Computed values

According to r2SCAN meta-GGA, amorphous Ge42S35Se23 (remark: a learned potential made the glass) has a static dielectric constant of 13.041.

At the r²SCAN shifted to the HSE06 gap level, monoclinic Sr3Th2PuN6 (space group C2/m, monoclinic) shows a calculated optical absorption onset relative to Eg of 0.01 eV, an E_onset (direct absorption, α = 10/μm) of 2.25 eV, an α_direct at λ = 589 nm of 8.2 per μm and a theoretical maximum power conversion efficiency of a 0.5 μm thick solar cell from direct absorption of 32.4 %.

At the r2SCAN meta-GGA level, tetragonal Sc4CoGa3 (space group P4/mmm, tetragonal) shows a ΔHf of -0.59 eV atom⁻¹.

At the r²SCAN+rVV10 level, amorphous Si63Zn25Al12 oxide (remark: a learned potential made the glass) shows a harmonic heat capacity at 100 K of 0.260 J/(g K), a harmonic heat capacity at 150 K of 0.391 J/(g K), a harmonic heat capacity at 200 K of 0.500 J/(g K), a harmonic heat capacity at 250 K of 0.589 J/(g K), a harmonic heat capacity at room temperature of 0.662 J/(g K) and a harmonic heat capacity at 400 K of 0.772 J/(g K).

According to r2SCAN meta-GGA, orthorhombic La2Pd5Ga3 (space group Ibam, orthorhombic) has a V/N of 19.4 Å^3/atom.

At the r2SCAN meta-GGA level, RbLaAs (space group Imm2) shows a calculated band gap of 0.00 eV.

According to r2SCAN meta-GGA, HgB4O7 (space group Pmn21) has a ferroelectric switching barrier (upper bound) of 213 meV/atom, an upper bound to the double-well depth of the polar distortion of 89.2 meV/atom, an upper bound on the theoretical polarization switching field of 96.2 MV/cm and an energy difference ΔE (non-polar reference minus polar structure) of 89.2 meV/atom.

At the r²SCAN+rVV10 level, monoclinic CdAsBr (space group P2_1/m, monoclinic) shows an average electron effective mass of 0.26 m_0.

At the r2SCAN meta-GGA level, orthorhombic Ti3Ta3Ge4 (space group Amm2, orthorhombic) shows a titanium 3d occupation number per atom of 3.0, a titanium 3d band centre (filled states only, Fermi level at zero) of -1.96 eV, a tantalum 5d occupation number per atom of 4.1, a tantalum 5d band centre (filled states only, Fermi level at zero) of -2.33 eV, a germanium 4s occupation number per atom of 1.3 and a germanium 4s band centre (filled states only, Fermi level at zero) of -9.80 eV.

At the r2SCAN meta-GGA level, the tetragonal Nb2FeB2(110) surface (space group P4/mbm, tetragonal) shows a surface formation energy of 3.35 J m-2.

At the r2SCAN meta-GGA level, Cu2InAlSe3S (space group P1) (at 300 K) shows a lattice thermal conductivity κL in the a direction of 4.9 W m⁻¹ K⁻¹, a phonon thermal conductivity along b of 4.8 W m⁻¹ K⁻¹ and a c-axis lattice thermal conductivity of 4.9 W m⁻¹ K⁻¹.

According to r2SCAN meta-GGA, hexagonal Zn2Sn3O8 (space group P6_3mc, hexagonal) has an αe of 1.18, a polaronic binding energy of a conduction electron of 76 meV, an electron polaron mass of 0.31 m_0 and an effective LO phonon energy ħω_LO of 64 meV.

According to HSE06 hybrid DFT, rhombohedral KNaScInO4 (space group R3m, rhombohedral) has a calculated band gap of 4.23 eV.

At the r²SCAN, for the best-conducting or the mean polarisation level, orthorhombic Sc3Ni2Ga9 (space group Immm, orthorhombic) (remark: above a zero of ε1 at 1.08 eV that is too damped to count) shows a lowest plasmon energy (best-conducting or mean polarization) of 14.87 eV.

According to HSE06+SOC, holes in GeAsTe3 (space group P-31m) has a Seebeck coefficient (1e+18 cm⁻³ doping, 600 K) of 520 μV/K, a Seebeck coefficient (1e+19 cm⁻³ doping, 600 K) of 413 μV/K, a Seebeck coefficient (1e+20 cm⁻³ doping, 600 K) of 218 μV/K and a Seebeck coefficient (1e+21 cm⁻³ doping, 600 K) of 61 μV/K.

According to r²SCAN+rVV10, triclinic CsK2O (space group P-1, triclinic) has a stiffness coefficient c44 of 0.5 GPa, a stiffness coefficient c55 of 0.6 GPa, a stiffness coefficient c66 of 4.8 GPa, a stiffness coefficient c14 of -0.1 GPa, a stiffness coefficient c15 of 0.0 GPa and a stiffness coefficient c16 of 0.2 GPa.